First-principles data

tetragonal AcCmIn2Po4 (#119)
functional: r2SCAN
average volume per atom: 39.0 A^3/atom

tetragonal barium palladium antimonide BaPd2Sb2 (#139)
functional: r2SCAN+rVV10
average volume per atom: 24.6 A^3/atom